Simulation summary

r²SCAN run on CdPtRhZn (No. 47), with the lattice vectors of RhPtZnIn finished: electrical resistivity at 300 K = 8.0 μΩ-cm
r²SCAN run on Al3Hf4 (No. 191) finished: electrical resistivity at 300 K = 21.0 μΩ-cm
GGA-PBEsol run on Mo3C2 (C2/m) finished: electrical resistivity at 300 K = 64.2 μΩ-cm; vs measured: Mo3C2 (phase not stated): resistivity 49 μΩ cm (298 K)
r²SCAN run on ordered Hf0.5Zr0.5N (No. 51) finished: electrical resistivity at 300 K = 18.6 μΩ-cm
GGA-PBEsol run on CuGaZr (No. 187) finished: electrical resistivity at 300 K = 31.3 μΩ-cm
GGA-PBEsol run on BaCuGe2 (R-3m), on the lattice of BaPdGe2 finished: electrical resistivity at 300 K = 64.4 μΩ-cm
r²SCAN run on BaPtAs2 (P2/m) (remark: doubtful) finished: electrical resistivity at 300 K = 40.5 μΩ-cm
r²SCAN run on HfCuSiAs (P4/nmm) finished: electrical resistivity at 300 K = 16.0 μΩ-cm